Formula; Space group; Method; Result
cubic CuPdSc2; Fm-3m; vdW-DF3-opt1; unit cell volume (Z = 4) 272.1 Å³
monoclinic Ga2S2Se; Cc; PET-OMat-S (machine-learned potential); unit cell volume (Z = 4) 487.6 Å³
hexagonal GaNbPd; P-6m2; SG4; volume of the unit cell (3 atoms) 46.17 Å³
monoclinic C4O8Rb2; C2/m; HSE06; "volume of the conventional unit cell 516.3 Å³; number of formula units Z 2"
InGaSb2; P3m1; PET-OMAD-S (machine-learned potential); "unit-cell volume (12 atoms) 378.7 Å³; volume per atom 31.56 Å³"
tetragonal FNa2RbTe; P4/mmm; PBEsol; unit cell volume (Z = 1) 127.4 Å³
orthorhombic PaS4Tl3; Cmmm; r2SCAN+rVV10; "volume of the unit cell (Z = 2) 450.7 Å³; volume per atom 28.17 Å³"
HfCo2Ni2Ga3; P-4m2; MS2; "unit cell volume 100.8 Å³; number of formula units Z 1"